Calculations on monoclinic CdMg2S3 (Cc, monoclinic) with G₀W₀@r2SCAN (with r2SCAN's spin-orbit coupling added) yield a calculated minimum direct band gap (G0W0+SOC) of 4.30 eV and a calculated offset of the smallest direct gap above the band gap in G0W0 with SOC of 0.00 eV.